First-principles data

DFT (r2SCAN) run on Na4BaAs2 in R-3m finished: unit cell volume (hexagonal axes) = 565.5 Å³, number of formula units Z = 3
DFT (r2SCAN) run on Zn2Ni3Si in R-3m finished: volume of the unit cell (hexagonal axes) = 215.1 Å³, number of atoms in the cell = 18
DFT (r2SCAN) run on SrSe2 in C2/c finished: unit cell volume (12 atoms) = 352.5 Å³
PW91 run on La2Au4AgAl in R-3m finished: unit-cell volume (hexagonal axes, Z = 3) = 531.1 Å³
GFN1-xTB (tight binding) run on PtNi3Si4 in Pm (remark: doubtful: it relaxed to a cell whose proportions differ from the given one's by over 8%) finished: unit cell volume (Z = 1) = 116.3 Å³
r2SCAN+U run on pyrochlore Er2Mn2O7 finished: unit-cell volume = 953.9 Å³, number of atoms in the cell = 88
SevenNet-l3i5 (machine-learned potential) run on NaSnS2 in R-3m finished: unit cell volume (hexagonal axes, 12 atoms) = 272.1 Å³, volume per atom = 22.67 Å³
DFT (PBEsol) run on HgZn3Se4 in Amm2 finished: conventional cell volume = 381.9 Å³, number of formula units Z = 2